AlHfBi (space group P4/nmm)
functional: r2SCAN meta-GGA
mass per unit volume: 9.947 g cm⁻³
⟨dNN⟩: 2.906 Å
a: 4.433 Å
unit-cell parameter c: 7.042 Å
average Al-site bond length (9 nearest neighbors): 3.018 Å

SrMnBi2 intermetallic (space group #139)
functional: r2SCAN+rVV10
average interband dielectric loss factor ε″ over the 800–2500 nm band: 6.2

Ba4Ga3Sn intermetallic (space group #25), 119Sn Mössbauer effect
functional: r2SCAN meta-GGA
δ(Sn) relative to CaSnO3 or SnO2: 1.94 mm/s
Sn Mössbauer ΔEQ: 0.83 mm/s
Vzz(Sn): -8.80 ×10²¹ V/m²
Sn quadrupolar asymmetry parameter ηQ: 0.92

Be2Zn4SSe5 (space group #156), neutral V_{S} center, 48-atom host supercell
functional: RS-DDH
calculated largest energy gap near the Fermi level: 2.730 eV
calculated E_LUMO − E_HOMO: 2.730 eV